Calculated properties

crystal, symmetry, functional, volume of the conventional unit cell [Å³], number of formula units Z
TbZnSn, P63/mmc, r2SCAN, 277.3, 4